Computed values

rhombohedral BiLa3Pt8 in R3m, No. 160
functional: r²SCAN
enthalpy of formation: -0.96 eV per atom

tetragonal In3OsSc2 in P4/mmm, No. 123
functional: r²SCAN
enthalpy of formation: -0.36 eV per atom